Calculations on ordered ZnTe0.25Se0.75 (P-43m, cubic) with r2SCAN+rVV10 and r2SCAN (remark: signs depend on the cell's orientation) yield a piezoelectric stress coefficient e14 of -0.01 C m⁻².
With r2SCAN+rVV10 and r2SCAN, we obtain for HgCd2Se3 (Cc) (remark: signs depend on the cell's orientation) a piezoelectric stress coefficient e31 of 0.15 C m⁻², a piezoelectric stress coefficient e32 of 0.16 C m⁻², a piezoelectric stress coefficient e33 of -0.31 C m⁻² and a piezoelectric stress coefficient e35 of 0.00 C m⁻².
With DFT (r2SCAN), we obtain for kesterite-type Cu2ZnGeSe4 (remark: signs depend on the cell's orientation) a piezoelectric stress coefficient e14 of 0.00 C m⁻², a piezoelectric stress coefficient e15 of -0.05 C m⁻², a piezoelectric stress coefficient e31 of -0.02 C m⁻² and a piezoelectric stress coefficient e36 of -0.04 C m⁻².
With r2SCAN and HSE06, we obtain for Y3BeCrS7 (P6_3, hexagonal) (remark: signs depend on the cell's orientation) a piezoelectric stress coefficient e14 of -0.02 C m⁻², a piezoelectric stress coefficient e15 of 0.23 C m⁻², a piezoelectric stress coefficient e31 of -0.11 C m⁻² and a piezoelectric stress coefficient e33 of -0.75 C m⁻².